Calculations on a neutral palladium-site vacancy in Fe1 Pd2 Se2 in Ibam (Pd-rich) with r²SCAN yield a defect formation energy (no ionic relaxation) of 0.39 eV and a total magnetic moment change ΔM of 0.5 Bohr magnetons.

Calculations on a neutral zinc-site vacancy in F11 Na1 Zn1 Zr2 in C2/m (Zn-rich) with r²SCAN yield a defect formation energy (no ionic relaxation) of 11.16 eV.

Calculations on a neutral platinum-site vacancy in CrB-type ZrPt (Pt-rich) with r²SCAN yield a defect formation energy (no ionic relaxation) of 3.69 eV and a total magnetic moment change ΔM of 0.0 Bohr magnetons.

With r²SCAN, we obtain for a neutral platinum-site vacancy in Ca3 Ga2 Pt2 in Pbcm (Pt-rich) a defect formation energy (no ionic relaxation) of 2.78 eV and a total magnetic moment change ΔM of 0.0 Bohr magnetons.